When La₂Zn₄Ga₃Ge in P-4m2 is calculated with r2SCAN, the interband ε2 (0.5 eV) is 93, the interband ε2 (0.75 eV) is 51, the interband ε2 (1 eV) is 29, the interband ε2 (1.25 eV) is 25, the interband ε2 (1.5 eV) is 24 and the interband ε2 (2 eV) is 27.

We ran r2SCAN on ordered SrMg₀.₅Zn₁.₅In₂ in P-4m2 and found that its interband ε2 (3 eV) is 14 and its interband ε2 (5 eV) is 3.9.

When CuAg₉ in Cmmm is calculated with r2SCAN, the interband ε2 (3 eV) is 1.6 and the interband ε2 (5 eV) is 4.1.

When Rh₃IrGa₄ in P4/mmm is calculated with r2SCAN, the interband ε2 (0.5 eV) is 15, the interband ε2 (0.75 eV) is 20, the interband ε2 (1 eV) is 22, the interband ε2 (1.25 eV) is 21, the interband ε2 (1.5 eV) is 16 and the interband ε2 (2 eV) is 15.

When CaIn6Ga2 in C2/m is calculated with r2SCAN, the interband ε2 (3 eV) is 8.4 and the interband ε2 (5 eV) is 2.1.

We ran r2SCAN on CaScPd₆ in P4/mmm and found that its interband ε2 (0.5 eV) is 23, its interband ε2 (0.75 eV) is 8.7, its interband ε2 (1 eV) is 20, its interband ε2 (1.25 eV) is 17, its interband ε2 (1.5 eV) is 16 and its interband ε2 (2 eV) is 18.

When ScZr9In2 in P4/mmm is calculated with r2SCAN, the interband ε2 (0.5 eV) is 86, the interband ε2 (0.75 eV) is 71, the interband ε2 (1 eV) is 51, the interband ε2 (1.25 eV) is 42, the interband ε2 (1.5 eV) is 31 and the interband ε2 (2 eV) is 21.

When bcc Dy is calculated with r2SCAN, the interband ε2 (3 eV) is 13 and the interband ε2 (5 eV) is 6.7.